Q: What does r2SCAN give for Ir₃Fe₂V (#12)?
A: The unit cell volume (24 atoms) is 321.1 Å³.